* orthorhombic Sr₂In₂O₅(100)/fluorite-type HgF₂(110) junction: r2SCAN+rVV10 shortest distance across the interface 2.01 Å
* Fd-3m LiZn(100) on Fm-3m PbS(100): r2SCAN+rVV10 shortest distance across the interface 2.37 Å
* cubic Ir(100)/rock-salt NiO(100) junction: r2SCAN+rVV10 shortest distance across the interface 2.13 Å, interfacial dipole shift 1.53 eV
* Fm-3m ZrN(100) on Fm-3m PbS(100): r2SCAN+rVV10 shortest distance across the interface 2.87 Å
* cubic In₂O₃(100)/pyrochlore Gd₂Ti₂O₇(100) junction: r2SCAN+rVV10 shortest distance across the interface 1.88 Å
* cubic C(110)/rhombohedral ZnPtF₆(011̄2) junction: r2SCAN+rVV10 shortest distance across the interface 1.36 Å
* R-3m PtCoO2(0001) on Pnna GeAsSe(001): r2SCAN+rVV10 shortest distance across the interface 2.33 Å, interfacial dipole shift 0.36 eV
* orthorhombic W₂C(010)/orthorhombic CsO(011) junction: r2SCAN+rVV10 shortest distance across the interface 3.33 Å, interfacial dipole shift 2.61 eV
* fcc Cu(110)/hexagonal SrIn₂P₂(0001) junction: r2SCAN+rVV10 shortest distance across the interface 2.54 Å, interfacial dipole shift 0.0331 eV
* delafossite PtCoO₂(0001)/trigonal SiO₂(011̄1) junction: r2SCAN+rVV10 shortest distance across the interface 1.96 Å, interfacial dipole shift 0.50 eV
* bcc Mo(100)/ferroelectric orthorhombic ZrO₂(100) junction: r2SCAN+rVV10 shortest distance across the interface 2.02 Å, interfacial dipole shift -0.63 eV
* orthorhombic HfSi(210)/rhombohedral Sr₃P₂O₈(011̄5) junction: r2SCAN+rVV10 shortest distance across the interface 1.99 Å, interfacial dipole shift 1.04 eV
* body-centered tetragonal In(110)/trigonal Si₃N₄(101̄0) junction: r2SCAN+rVV10 shortest distance across the interface 2.09 Å, interfacial dipole shift -0.71 eV
* B2 TiTc(111)/orthorhombic Ag₃PS₄(010) junction: r2SCAN+rVV10 shortest distance across the interface 2.33 Å, interfacial dipole shift -1.65 eV
* fcc Cu(110)/monoclinic LaTaO₄(001) junction: r2SCAN+rVV10 shortest distance across the interface 1.90 Å, interfacial dipole shift 1.58 eV
* orthorhombic Nb₂B₃(010)/hexagonal MoS₂(0001) junction: r2SCAN+rVV10 shortest distance across the interface 2.41 Å, interfacial dipole shift -0.75 eV
* Fm-3m VH2(111) on P3121 AlPO4(0001): r2SCAN+rVV10 shortest distance across the interface 1.96 Å, interfacial dipole shift -1.27 eV
* tetragonal Pd₄Se(100)/orthorhombic InGaN₂(100) [wurtzite (11-20)] junction: r2SCAN+rVV10 shortest distance across the interface 2.08 Å, interfacial dipole shift 0.380 eV
* cubic ZrMo₂(100)/tetragonal MgSiAs₂(101) junction: r2SCAN+rVV10 shortest distance across the interface 2.49 Å, interfacial dipole shift -0.33 eV
* Fm-3m Au(100) on I-42m Cu2ZnSiTe4(001): r2SCAN+rVV10 shortest distance across the interface 2.63 Å, interfacial dipole shift 0.720 eV
* cubic Pd₃Sn(100)/β-BaB₂O₄(112̄0) junction: r2SCAN+rVV10 shortest distance across the interface 2.15 Å, interfacial dipole shift 2.09 eV
* P-6m2 NbN(10-11) on Pnma GdScO3(001): r2SCAN+rVV10 shortest distance across the interface 2.11 Å, interfacial dipole shift 1.19 eV
* MoSi2-type TaNi₂(001)/tetragonal Ba₃TiS₅(001) junction: r2SCAN+rVV10 shortest distance across the interface 2.30 Å, interfacial dipole shift 1.00 eV
* cubic YMg(110)/cuprite Cu₂O(110) junction: r2SCAN+rVV10 shortest distance across the interface 2.07 Å, interfacial dipole shift 0.15 eV